DFT results

When NaCuHfSe2S (Cmcm) is calculated with r²SCAN, the conduction-band effective mass is 0.53 mₑ.
We ran r2SCAN+rVV10 on As2 Ba1 Cd2 S6 (Cmce) and found that its conduction-band effective mass is 0.41 mₑ.
We ran r2SCAN+rVV10 on Al2 Te4 Zn1 (Fd-3m) and found that its conduction-band effective mass is 0.47 mₑ.
When Ca3 O8 Ta2 (C2/m) is calculated with r²SCAN (remark: doubtful: two programs disagree under PBEsol), the conduction-band effective mass is 0.51 mₑ.
We ran r²SCAN on Cs4Ca2MgZnAs4 (I-42m) and found that its conduction-band effective mass is 0.20 mₑ.
We ran r²SCAN on Mn4 O9 P2 (Pnma) and found that its conduction-band effective mass is 0.50 mₑ.
We ran rVV10 on Br1 C1 N1 (R3m) and found that its conduction-band effective mass is 0.85 mₑ.
When Cu1 K5 O2 Te1 (P4/mmm) is calculated with r²SCAN (remark: doubtful), the conduction-band effective mass is 0.72 mₑ.
We ran r2SCAN+rVV10 on NpHBr5 (C2/c) and found that its conduction-band effective mass is 9.40 mₑ.
When ordered Sc0.875Ga0.125N (I4/mmm) is calculated with r²SCAN, the conduction-band effective mass is 0.27 mₑ.
When Mg2 Ni1 O3 (Immm) is calculated with r²SCAN (remark: doubtful), the conduction-band effective mass is 2.29 mₑ.
When Cu1 Li1 O8 Y4 (Cmmm) is calculated with r²SCAN, the conduction-band effective mass is 1.50 mₑ.
We ran r²SCAN on F10 Hg3 Rb4 (I4/mmm) and found that its conduction-band effective mass is 0.54 mₑ.
We ran r2SCAN+rVV10 on Ce1 Cs2 La1 S4 (P-3m1) and found that its conduction-band effective mass is 0.77 mₑ.
We ran r²SCAN on Rb2AgInF6 (Fm-3m) and found that its conduction-band effective mass is 0.48 mₑ.
We ran r2SCAN+U on As1 C1 Cs2 Mn1 O7 (P2_1/m) and found that its conduction-band effective mass is 22.00 mₑ.
When C13H13N3OS (P21) is calculated with r2SCAN+rVV10, the conduction-band effective mass is 17.00 mₑ.
When Br5 Cs2 Hf1 I1 (I4mm) is calculated with r2SCAN+rVV10, the conduction-band effective mass is 1.60 mₑ.
We ran r2SCAN+rVV10 on Ga1 In1 S3 (R3m) and found that its conduction-band effective mass is 0.26 mₑ.
When LaAsSe3 (Pnma) is calculated with r²SCAN, the conduction-band effective mass is 0.44 mₑ.
We ran r2SCAN+U+rVV10 on Co1 I2 O3 Sb2 (P-1) and found that its conduction-band effective mass is 1.20 mₑ.
We ran PBEsol on MgZn5Se6 (P3m1) and found that its conduction-band effective mass is 0.11 mₑ.
When C5 Fe1 O5 (C2/c) ((001) in-plane biaxial strain of -1%) is calculated with r2SCAN+rVV10, the conduction-band effective mass is 3.77 mₑ.
We ran r²SCAN on SrCaZnP2 (Cmc21) and found that its conduction-band effective mass is 0.36 mₑ.
We ran r2SCAN+U on B1 Mn1 O3 (P2_1/m) and found that its conduction-band effective mass is 1.70 mₑ.
When I1 O1 V1 (Pmmn) is calculated with r2SCAN+U+rVV10, the conduction-band effective mass is 2.90 mₑ.
We ran PBEsol on Al1 Ge2 O6 Ta1 (Pmm2) and found that its conduction-band effective mass is 0.39 mₑ.
We ran r2SCAN+rVV10 on C16H8Cl2Cu2N4O2 (P-1) and found that its conduction-band effective mass is 8.60 mₑ.
We ran r2SCAN+rVV10 on Cr1 K1 Rb1 S3 (C2/c) and found that its conduction-band effective mass is 1.90 mₑ.
When Cd1 I3 Na1 (R-3) is calculated with HLE17, the conduction-band effective mass is 0.43 mₑ.
When I4 Li2 Mg1 (C2/m) is calculated with r²SCAN, the conduction-band effective mass is 0.57 mₑ.
When Sr2AlNbO6 (Fm-3m) (+3% biaxial strain in the (001) plane) is calculated with r²SCAN, the conduction-band effective mass is 1.02 mₑ.